[r2SCAN] TbAgSe₂ (space group No. 109): bulk modulus B = 52 GPa